AgTeTl in #187
functional: DFT (LDA)
remark: doubtful: it includes the strain energy of another functional's geometry
ΔE relative to Pnma: 57.25 meV atom⁻¹

yttrium scandate in #74
functional: hybrid DFT (HSE06)
remark: doubtful: it includes the strain energy of another functional's geometry
ΔE relative to Pnma: 66.35 meV atom⁻¹